Simulation summary

Task: estimate the r2SCAN+rVV10 result for MgTi4Co5 in R-3m.
Answer: shear modulus 93 GPa and Young modulus 232 GPa

Q: What does r2SCAN give for Ni3Sn-type lanthanum trialuminide in P6<sub>3</sub>/mmc?
A: The shear modulus is 42 GPa and the Young modulus is 103 GPa.